Computed values

Compound, Method, Cell volume V (Z = 1) [Å³]
1T-tantalum disulfide, rev-vdW-DF2, 57.60